DFT results

When tetragonal Hf2Ni2AlSb (I-42d) is calculated with r²SCAN with spin–orbit coupling (remark: The undoped crystal's own electrons and holes change the coefficient by 10 μV/K or more up to 10¹⁹ per cm³ at 600 K and up to 10²⁰ at 900 K, and the second set's often at heavier doping and lower temperature too. Those values, of which some even have their sign reversed, hang on the gap, and on giving electrons and holes the same relaxation time. HSE06 gives these bands a gap of 0.59 eV), the undoped carriers of each sign (300 K) is 5.7e+14 per cm³, the undoped carriers of each sign (600 K) is 7.8e+17 per cm³ and the undoped carriers of each sign (900 K) is 1.2e+19 per cm³. We ran HSE06 with spin–orbit coupling on NaIn (Fd-3m) and found that its undoped carriers of each sign (300 K) is 4.9e+20 per cm³, its undoped carriers of each sign (600 K) is 5.3e+20 per cm³ and its undoped carriers of each sign (900 K) is 5.8e+20 per cm³. We ran HSE06 with spin–orbit coupling on monoclinic InTeS (P21/c) and found that its undoped carriers of each sign (300 K) is 3.7e+15 per cm³, its undoped carriers of each sign (600 K) is 9.5e+17 per cm³ and its undoped carriers of each sign (900 K) is 7.6e+18 per cm³. When tetragonal Ti3Pt4Sb4 (I-42m) is calculated with r²SCAN with spin–orbit coupling (remark: The undoped crystal's own electrons and holes change the coefficient by 10 μV/K or more up to 10¹⁹ per cm³ at 900 K, and the second set's often at heavier doping and lower temperature too. Those values hang on the gap, and on giving electrons and holes the same relaxation time. HSE06 gives these bands a gap of 1.37 eV), the undoped carriers of each sign (600 K) is 4.6e+16 per cm³ and the undoped carriers of each sign (900 K) is 1.9e+18 per cm³. When monoclinic In3SbS6 (P21/m) is calculated with r²SCAN with spin–orbit coupling, the undoped carriers of each sign (900 K) is 4.2e+15 per cm³. When orthorhombic SrCa3Ge2 (Pmc21) is calculated with HSE06 with spin–orbit coupling, the undoped carriers of each sign (600 K) is 1.4e+16 per cm³ and the undoped carriers of each sign (900 K) is 4.8e+17 per cm³. When monoclinic BiInS2 (C2/m) is calculated with HSE06 with spin–orbit coupling, the undoped carriers of each sign (300 K) is 9.4e+19 per cm³, the undoped carriers of each sign (600 K) is 1.1e+20 per cm³ and the undoped carriers of each sign (900 K) is 1.4e+20 per cm³. We ran HSE06 with spin–orbit coupling on cubic MgTiRhAl (F-43m) and found that its undoped carriers of each sign (600 K) is 1.4e+16 per cm³ and its undoped carriers of each sign (900 K) is 9.6e+17 per cm³.